Calculated properties

Task: estimate the hybrid DFT (HSE06) result for CaMgAgIn [F4̄3m, cubic].
Answer: theoretical band gap 0.0 eV

Q: What does DFT (r2SCAN) give for Cd₂OS [Cmc2₁, orthorhombic]?
A: The theoretical band gap is 0.5 eV.

Task: estimate the r2SCAN+rVV10 result for As4Te3 [R-3m].
Answer: theoretical band gap 0.0 eV

Task: estimate the HSE12s+SOC result for SnMoS4 [Amm2].
Answer: theoretical band gap 0.0 eV

Task: estimate the an optimally tuned hybrid with spin-orbit coupling result for MgScInSe4 [Imma].
Answer: theoretical band gap 2.0 eV

Task: estimate the hybrid DFT (HSE06) result for BaCa2InO4F [I4/mcm] (on the lattice of BaCa2GaO4F).
Answer: theoretical band gap 5.1 eV

Task: estimate the hybrid DFT (HSE06) result for Ba₂GaBiP [P2₁/m, monoclinic].
Answer: theoretical band gap 0.0 eV

Q: What does hybrid DFT (HSE06) give for Ba₂N₂I [C2/c, monoclinic]?
A: The theoretical band gap is 0.5 eV.

Task: estimate the HSE06+D3 result for LaHCl₂ [Cmcm, orthorhombic].
Answer: theoretical band gap 5.8 eV

Task: estimate the hybrid DFT (HSE06) result for ordered Sr₁.₅Ca₀.₅Sb [Immm, orthorhombic].
Answer: theoretical band gap 0.3 eV

Q: What does DFT (r2SCAN) give for ZnScNb2N5 [Cm]?
A: The theoretical band gap is 0.0 eV.

Q: What does HSE06+D3(BJ) give for In₃Se₂S [P3m1, trigonal] (at 3 GPa)?
A: The theoretical band gap is 1.5 eV.

Q: What does hybrid DFT (HSE06) give for Hf₃Ni₂Si₄ [C2/m, monoclinic]?
A: The theoretical band gap is 0.0 eV.

Task: estimate the DFT (PBEsol) result for CaSc2ZrO6 [R3] (at 2.5 GPa).
Answer: theoretical band gap 4.4 eV

Task: estimate the r2SCAN+rVV10 result for K₂SnSb₂Se₆ [P3̄, trigonal].
Answer: theoretical band gap 0.9 eV

Task: estimate the GW (G0W0 from r2SCAN) result for Zn₃TeS₂ [Cc, monoclinic].
Answer: theoretical band gap 2.9 eV